1. hexagonal Zr3C2P (P6_3/mmc, no. 194): r2SCAN DOS at the Fermi level 0.25 per eV per atom
2. orthorhombic YNiZn2 (Cmcm, no. 63): r2SCAN DOS at the Fermi level 0.49 per eV per atom
3. orthorhombic Ba2Au2Sn3 (Cmcm, no. 63): r2SCAN DOS at the Fermi level 0.36 per eV per atom
4. monoclinic BiP5 (P2_1/m, no. 11): r2SCAN DOS at the Fermi level 0.032 per eV per atom
5. tetragonal Ni5SnP (P4/mmm, no. 123): r2SCAN DOS at the Fermi level 0.62 per eV per atom
6. orthorhombic CaPdAg (Imma, no. 74): r2SCAN DOS at the Fermi level 0.31 per eV per atom
7. hexagonal V4SiC2S (P-6m2, no. 187): r2SCAN DOS at the Fermi level 0.55 per eV per atom
8. tetragonal CaAu2Zn6 (P4/mmm, no. 123): r2SCAN DOS at the Fermi level 0.29 per eV per atom
9. tetragonal Hf2ZrTiN (P4/mmm, no. 123): r2SCAN DOS at the Fermi level 0.59 per eV per atom
10. tetragonal Nb8PdGe2Sb4 (I-42m, no. 121): r2SCAN DOS at the Fermi level 0.52 per eV per atom
11. tetragonal CaLa2Rh4Ga3 (P-4m2, no. 115): r2SCAN DOS at the Fermi level 0.46 per eV per atom
12. monoclinic Y6SiAs2Te3 (C2/m, no. 12): r2SCAN+rVV10 DOS at the Fermi level 0.33 per eV per atom
13. MgTaRhIr (I-4m2): r2SCAN DOS at the Fermi level 0.26 per eV per atom
14. tetragonal Ho5In3 (I4/mcm, no. 140): r2SCAN DOS at the Fermi level 0.68 per eV per atom
15. rhombohedral La2Au2Zn15 (R-3m, no. 166): r2SCAN DOS at the Fermi level 0.34 per eV per atom
16. monoclinic Co2Ta4Se13 (C2/m, no. 12): r2SCAN+rVV10 DOS at the Fermi level 0.084 per eV per atom
17. orthorhombic La2Zn5Ge3 (Ibam, no. 72): r2SCAN DOS at the Fermi level 0.24 per eV per atom
18. trigonal Ba3YFe2O8 (P-3m1, no. 164): r2SCAN+U DOS at the Fermi level 0.70 per eV per atom
19. monoclinic SrCa8Rh2 (C2/m, no. 12): r2SCAN DOS at the Fermi level 0.72 per eV per atom
20. tetragonal Mn2CoInC (P4/mmm, no. 123): r2SCAN DOS at the Fermi level 0.37 per eV per atom
21. orthorhombic Y2IrPtSi4 (Amm2, no. 38): r2SCAN DOS at the Fermi level 0.32 per eV per atom
22. LaAgIn3 (I4mm): r2SCAN DOS at the Fermi level 0.25 per eV per atom
23. monoclinic La6Zn3Al (P2_1/m, no. 11): r2SCAN DOS at the Fermi level 0.84 per eV per atom
24. Ba3Pd4Bi2Sb2 (P-3m1): r2SCAN+rVV10 DOS at the Fermi level 0.46 per eV per atom